AgTe5 [Cmcm]
functional: r2SCAN+rVV10
volume of the conventional unit cell: 704.9 Å³
number of atoms in the cell: 24

AlZn2SbO6 [R3]
functional: GGA-PBEsol
volume of the conventional unit cell (hexagonal axes): 303.9 Å³
number of formula units Z: 3
volume per atom: 10.13 Å³

LiIn5Se4S4 [F-43m]
functional: r2SCAN+rVV10
volume of the conventional unit cell: 1363 Å³
number of formula units Z: 4
volume per atom: 24.34 Å³

Ni3Bi2PtO8 [P-1]
functional: PBE+U
volume of the conventional unit cell (14 atoms): 181.3 Å³

FeCo7 [Fm-3m]
functional: CHGNet 0.3.0 (machine-learned potential)
volume of the conventional unit cell (Z = 4): 349.4 Å³
volume per atom: 10.92 Å³

P8Se11O [P1]
functional: rev-vdW-DF2
volume of the conventional unit cell (Z = 1): 472.5 Å³

Pt6Ag2B [Fm-3m]
functional: r²SCAN
volume of the conventional unit cell: 538.6 Å³
number of atoms in the cell: 36

Ga4Al3N7 [R3m]
functional: HSE
volume of the conventional unit cell (hexagonal axes, Z = 3): 371.2 Å³
volume per atom: 8.839 Å³

CoAg2Cu [P2/m]
functional: EAM (force field)
volume of the conventional unit cell: 58.39 Å³
number of atoms in the cell: 4

Ti2SiP [P6_3/mmc]
functional: r²SCAN
volume of the conventional unit cell (8 atoms): 127.9 Å³

antiperovskite Cr3GaN
functional: GGA-PBE
volume of the conventional unit cell (5 atoms): 55.99 Å³

LuIn2AuO6 [P-1]
functional: optB88-vdW
volume of the conventional unit cell (Z = 1): 130.6 Å³
volume per atom: 13.06 Å³

CdZn3S3Te [Cm]
functional: GGA-PBEsol
volume of the conventional unit cell (16 atoms): 360.3 Å³

LaSc2LuO6 [R32]
functional: GGA-PBE
volume of the conventional unit cell (hexagonal axes): 390.4 Å³
number of atoms in the cell: 30
volume per atom: 13.01 Å³

YBiAl2O6 [I-42m]
functional: r²SCAN
volume of the conventional unit cell: 207.6 Å³
number of formula units Z: 2

Al3GaSb2Bi2 [Fmm2]
functional: MS0
volume of the conventional unit cell: 984.7 Å³
number of formula units Z: 4

NaLi2BrI2 [I4/mmm]
functional: HSE
volume of the conventional unit cell (12 atoms): 324.1 Å³
volume per atom: 27.01 Å³

LaMn2Ga2 [I4/mmm]
functional: PET-OMat-S (machine-learned potential)
remark: not the ground state
volume of the conventional unit cell (10 atoms): 196.0 Å³

SnC3O8 [C2]
functional: SevenNet-0 (machine-learned potential)
volume of the conventional unit cell (24 atoms): 236.8 Å³

Be3HgTe4 [P-43m]
functional: MACE-MPA-0 (machine-learned potential)
volume of the conventional unit cell: 208.0 Å³
number of atoms in the cell: 8

orthorhombic-II hafnium dioxide
functional: MACE-MPA-0 (machine-learned potential)
volume of the conventional unit cell: 121.3 Å³
number of atoms in the cell: 12
volume per atom: 10.11 Å³

Hg3C2H2 [I2_13]
functional: r2SCAN+rVV10
volume of the conventional unit cell: 1228 Å³
number of formula units Z: 4
volume per atom: 43.84 Å³

Pb3Zn3SSe5 [P3m1]
functional: GGA-PBEsol
volume of the conventional unit cell (Z = 1): 336.7 Å³
volume per atom: 28.06 Å³

In2Ga2PSbAsN [Pm]
functional: r²SCAN
volume of the conventional unit cell (Z = 1): 181.7 Å³
volume per atom: 22.71 Å³